{"compound": "Ca2PdAu", "space_group": "Immm", "method": "HSE06 hybrid DFT", "cell volume (8 atoms) [Å³]": 186.5, "volume per atom [Å³]": 23.31}